Calculated properties

[DFT-r2SCAN] La4Rh3 (I-43d, No. 220), neutral La self-interstitial (La_{i}), simulation box of 28 atoms: maximum host-atom displacement Δr_max = 1.634 Å
[DFT-r2SCAN] K3ZnF6 (I4/m), neutral F interstitial, 30-atom cell: maximum host-atom displacement Δr_max = 0.922 Å
[DFT-r2SCAN] La4Pt (I4/m, No. 87), neutral C in an interstitial position (C_{i}), simulation box of 25 atoms: maximum host-atom displacement Δr_max = 0.381 Å
[DFT-r2SCAN] delafossite YbAgO2, neutral O self-interstitial (O_{i}), simulation box of 28 atoms: maximum host-atom displacement Δr_max = 0.296 Å
[DFT-r2SCAN] Fe15Pd (Pm-3m, No. 221), neutral Fe vacancy (VFe) (site 4 of 4), simulation box of 32 atoms: maximum host-atom displacement Δr_max = 0.115 Å